Formula & Space group & Theory & Electron DOS effective mass [m_0] & NC (300 K) [cm^-3] & Splitting between the lowest CB and the next like-spin CB [eV] & Spin splitting between the conduction band edges [eV] & Effective hole mass [m_0] & Density-of-states mass md* for holes [m_0] \\
\hline
K2AgPuCl8 & P2/m & r2SCAN+rVV10 & 2.7 & 1.1e+20 & 0.44 & 1.61 & 4.0 & 4.8 \\